Q: What does r2SCAN give for AgCuZn (Imm2)?
A: The ω_p is 8.85 eV, the Fermi-surface rms average of v_F is 13.0 ×10⁵ m/s, the ρλ is 8.29 ×10⁻¹⁶ Ω m², the ħω_p,min is 8.09 eV, the largest principal plasma frequency is 9.22 eV and the best-axis ρλ is 7.70 ×10⁻¹⁶ Ω m².

Task: estimate the r2SCAN result for Ba₈CuNi₂ (C2/m).
Answer: ω_p 1.76 eV, Fermi-surface rms average of v_F 2.97 ×10⁵ m/s, ρλ 49.5 ×10⁻¹⁶ Ω m², ħω_p,min 1.67 eV, largest principal plasma frequency 1.88 eV and best-axis ρλ 44.4 ×10⁻¹⁶ Ω m²

Q: What does r2SCAN give for La₄Pt₃Te (P6₃/mmc)?
A: The ω_p is 1.25 eV, the Fermi-surface rms average of v_F is 3.13 ×10⁵ m/s, the ρλ is 110 ×10⁻¹⁶ Ω m², the ħω_p,min is 1.10 eV, the largest principal plasma frequency is 1.51 eV and the best-axis ρλ is 92.4 ×10⁻¹⁶ Ω m².

Task: estimate the r2SCAN result for MnRhZn₂ (I4/mmm).
Answer: ω_p 6.25 eV, Fermi-surface rms average of v_F 8.23 ×10⁵ m/s, ρλ 10.7 ×10⁻¹⁶ Ω m², ħω_p,min 5.80 eV, largest principal plasma frequency 7.07 eV and best-axis ρλ 9.13 ×10⁻¹⁶ Ω m²

Q: What does r2SCAN give for As₂Ni₂Y (I4/mmm)?
A: The ω_p is 4.25 eV, the Fermi-surface rms average of v_F is 5.70 ×10⁵ m/s, the ρλ is 15.9 ×10⁻¹⁶ Ω m², the ħω_p,min is 4.06 eV, the largest principal plasma frequency is 4.61 eV and the best-axis ρλ is 12.9 ×10⁻¹⁶ Ω m².

Task: estimate the r2SCAN result for AuBPt₂ (R3m).
Answer: ω_p 5.09 eV, Fermi-surface rms average of v_F 7.27 ×10⁵ m/s, ρλ 14.9 ×10⁻¹⁶ Ω m², ħω_p,min 4.40 eV, largest principal plasma frequency 6.24 eV and best-axis ρλ 11.1 ×10⁻¹⁶ Ω m²

Task: estimate the r2SCAN+rVV10 result for As₃La₄O₂Sr₂ (I4/mmm).
Answer: ω_p 2.51 eV, Fermi-surface rms average of v_F 5.31 ×10⁵ m/s, ρλ 45.6 ×10⁻¹⁶ Ω m², ħω_p,min 0.24 eV, largest principal plasma frequency 3.07 eV and best-axis ρλ 30.5 ×10⁻¹⁶ Ω m²

Task: estimate the r2SCAN result for NScTi (Pnma).
Answer: ω_p 2.75 eV, Fermi-surface rms average of v_F 2.85 ×10⁵ m/s, ρλ 19.8 ×10⁻¹⁶ Ω m², ħω_p,min 0.74 eV, largest principal plasma frequency 3.55 eV and best-axis ρλ 12.3 ×10⁻¹⁶ Ω m²

Q: What does r2SCAN give for Cm₂PN₄ (Pnma)?
A: The ω_p is 1.86 eV, the Fermi-surface rms average of v_F is 2.30 ×10⁵ m/s, the ρλ is 34.5 ×10⁻¹⁶ Ω m², the ħω_p,min is 1.51 eV, the largest principal plasma frequency is 2.37 eV and the best-axis ρλ is 21.8 ×10⁻¹⁶ Ω m².

Q: What does r2SCAN+rVV10 give for antimony (Sb) (Cmce)?
A: The ω_p is 1.70 eV, the Fermi-surface rms average of v_F is 6.52 ×10⁵ m/s, the ρλ is 117 ×10⁻¹⁶ Ω m², the ħω_p,min is 1.59 eV, the largest principal plasma frequency is 1.84 eV and the best-axis ρλ is 98.7 ×10⁻¹⁶ Ω m².

Q: What does r2SCAN give for CuFeZn₄ (C2/m)?
A: The ω_p is 5.01 eV, the Fermi-surface rms average of v_F is 6.18 ×10⁵ m/s, the ρλ is 13.6 ×10⁻¹⁶ Ω m², the ħω_p,min is 4.36 eV, the largest principal plasma frequency is 5.90 eV and the best-axis ρλ is 11.2 ×10⁻¹⁶ Ω m².

Q: What does r2SCAN give for Ag4Au3In (Immm)?
A: The ω_p is 6.99 eV, the Fermi-surface rms average of v_F is 11.7 ×10⁵ m/s, the ρλ is 12.2 ×10⁻¹⁶ Ω m², the ħω_p,min is 6.14 eV, the largest principal plasma frequency is 7.40 eV and the best-axis ρλ is 10.9 ×10⁻¹⁶ Ω m².

Q: What does r2SCAN give for O₁₈Os₇Ra₂ (P1̄)?
A: The ω_p is 1.10 eV, the Fermi-surface rms average of v_F is 1.36 ×10⁵ m/s, the ρλ is 60.5 ×10⁻¹⁶ Ω m², the ħω_p,min is 0.91 eV, the largest principal plasma frequency is 1.33 eV and the best-axis ρλ is 43.7 ×10⁻¹⁶ Ω m².

Q: What does r2SCAN+rVV10 give for BaCFe (P4/nmm)?
A: The ω_p is 2.13 eV, the Fermi-surface rms average of v_F is 2.44 ×10⁵ m/s, the ħω_p,min is 1.46 eV and the largest principal plasma frequency is 2.40 eV.

Task: estimate the r2SCAN result for InRhZr₂ (P4/mmm).
Answer: ω_p 3.49 eV, Fermi-surface rms average of v_F 3.58 ×10⁵ m/s, ρλ 15.6 ×10⁻¹⁶ Ω m², ħω_p,min 3.48 eV, largest principal plasma frequency 3.50 eV and best-axis ρλ 15.4 ×10⁻¹⁶ Ω m²

Q: What does r2SCAN give for Be₂Ta₂W (P4/mbm)?
A: The ω_p is 4.60 eV, the Fermi-surface rms average of v_F is 5.24 ×10⁵ m/s, the ρλ is 12.4 ×10⁻¹⁶ Ω m², the ħω_p,min is 3.97 eV, the largest principal plasma frequency is 5.64 eV and the best-axis ρλ is 8.46 ×10⁻¹⁶ Ω m².

Task: estimate the r2SCAN+rVV10 result for IrLa₄STe₂ (P2/m).
Answer: ω_p 2.32 eV, Fermi-surface rms average of v_F 2.96 ×10⁵ m/s, ρλ 28.6 ×10⁻¹⁶ Ω m², ħω_p,min 1.84 eV, largest principal plasma frequency 2.69 eV and best-axis ρλ 21.7 ×10⁻¹⁶ Ω m²

Task: estimate the r2SCAN result for Mn₂Pt₅Zn (Pbam).
Answer: ω_p 3.86 eV, Fermi-surface rms average of v_F 4.67 ×10⁵ m/s, ρλ 17.0 ×10⁻¹⁶ Ω m², ħω_p,min 3.66 eV, largest principal plasma frequency 4.16 eV and best-axis ρλ 15.0 ×10⁻¹⁶ Ω m²

Q: What does r2SCAN give for PPt₂ (Cmc2₁)?
A: The ω_p is 3.05 eV, the Fermi-surface rms average of v_F is 4.68 ×10⁵ m/s, the ρλ is 26.7 ×10⁻¹⁶ Ω m², the ħω_p,min is 2.42 eV, the largest principal plasma frequency is 3.79 eV and the best-axis ρλ is 18.1 ×10⁻¹⁶ Ω m².

Task: estimate the r2SCAN result for Sc4Mg3Ni (P4/mmm).
Answer: ω_p 3.83 eV, Fermi-surface rms average of v_F 4.00 ×10⁵ m/s, ρλ 14.4 ×10⁻¹⁶ Ω m², ħω_p,min 2.55 eV, largest principal plasma frequency 4.33 eV and best-axis ρλ 12.0 ×10⁻¹⁶ Ω m²

Task: estimate the r2SCAN result for Hf₄N₂SnZn (P6̄m2).
Answer: ω_p 3.74 eV, Fermi-surface rms average of v_F 5.58 ×10⁵ m/s, ρλ 20.5 ×10⁻¹⁶ Ω m², ħω_p,min 1.82 eV, largest principal plasma frequency 4.39 eV and best-axis ρλ 15.1 ×10⁻¹⁶ Ω m²

Task: estimate the r2SCAN result for GaPdTb (Pnma).
Answer: ω_p 3.70 eV, Fermi-surface rms average of v_F 4.40 ×10⁵ m/s, ρλ 16.7 ×10⁻¹⁶ Ω m², ħω_p,min 3.00 eV, largest principal plasma frequency 4.05 eV and best-axis ρλ 14.2 ×10⁻¹⁶ Ω m²

Task: estimate the r2SCAN result for CoNb4C2S4 (P2/m).
Answer: ω_p 1.96 eV, Fermi-surface rms average of v_F 2.86 ×10⁵ m/s, ρλ 40.8 ×10⁻¹⁶ Ω m², ħω_p,min 1.07 eV, largest principal plasma frequency 2.39 eV and best-axis ρλ 28.2 ×10⁻¹⁶ Ω m²

Task: estimate the r2SCAN result for La3Mg3In8 (Immm).
Answer: ω_p 2.96 eV, Fermi-surface rms average of v_F 5.01 ×10⁵ m/s, ρλ 30.2 ×10⁻¹⁶ Ω m², ħω_p,min 2.44 eV, largest principal plasma frequency 3.41 eV and best-axis ρλ 23.8 ×10⁻¹⁶ Ω m²